DFT results

Cs2SnBr2Cl2I2 [#69] | rSCAN (remark: doubtful) | directionally averaged hole effective mass (harmonic mean): 1.074 m_e
Ca2GaSi3 [#44] | r²SCAN | theoretical density: 3.14 g/cc | ΔE vs. competing phases: 18 meV per atom | cohesive energy per atom: 3.97 eV/atom | electronic density of states at the Fermi level N(EF): 0.30 per eV per atom